Computed values

formula & symmetry & functional & remark & magnetic moment [μB per formula unit] \\
\hline
TlTaWO$_{6}$ & Ima2 & r2SCAN meta-GGA & - & 0.00 \\
Cr$_{3}$Fe$_{3}$Si$_{2}$P & P$\bar{6}$2m & r2SCAN meta-GGA & - & 0.00 \\
ErSi2 & P6/mmm & DFT (PBEsol) & another spin order may be lower & 2.31 \\
Lu$_{3}$PS$_{3}$ & Pmmm & r2SCAN meta-GGA & - & 0.00 \\
CaBi$_{2}$O$_{5}$ & Pbca & r2SCAN+rVV10 & - & 0.00 \\
Ba2Au2Al6Si3 & I4mm & r2SCAN meta-GGA & - & 0.00 \\
K2TcBrCl5 & I4mm & r2SCAN+rVV10 & - & 0.00 \\
HfTaCo & F$\bar{4}$3m & r2SCAN meta-GGA & - & 0.00 \\
Mg$_{4}$ZnO$_{5}$ & C2/m & r2SCAN+rVV10 & - & 0.00 \\
U$_{2}$OsC$_{2}$ & I4/mmm & r2SCAN meta-GGA & - & 0.00 \\
Mn4AlSnC2 & P-6m2 & r2SCAN meta-GGA & not the ground state & 10.08 \\
ThCr2Si2-type SrCo$_{2}$Si$_{2}$ & - & r2SCAN meta-GGA & - & 0.00 \\
Mn$_{6}$Ni$_{16}$Si$_{7}$ & Fm$\bar{3}$m & r2SCAN meta-GGA & - & 0.00 \\
YAlSiTe & P-3m1 & r2SCAN+rVV10 & - & 0.00 \\
Lu$_{3}$H$_{2}$O$_{3}$F & Imm2 & r2SCAN+rVV10 & - & 0.00 \\
Tl$_{2}$Pb$_{2}$BeO$_{4}$ & C2 & r2SCAN meta-GGA & - & 0.00 \\
HfZr$_{3}$O$_{8}$ & P$\bar{4}$m2 & r2SCAN meta-GGA & - & 0.00 \\
K$_{3}$AuO$_{2}$ & Pnnm & HSE06 hybrid DFT & - & 0.00 \\
YPt5In2 & I4/mmm & r2SCAN meta-GGA & - & 0.00 \\
Ti$_{2}$PtH$_{2}$ & I4/mmm & r2SCAN meta-GGA & the magnetic order is undecided & 0.94 \\
Na$_{2}$PtH$_{4}$ & I4/mmm & r2SCAN meta-GGA & - & 0.00 \\
Ba$_{2}$Cu$_{2}$FeO$_{6}$ & R$\bar{3}$m & r2SCAN+U & - & 2.00 \\
ThTaN3 & Pnma & DFT (PBEsol) & - & 0.00 \\
Rb2ZrBr6 & Fm-3m & r2SCAN+rVV10 & - & 0.00 \\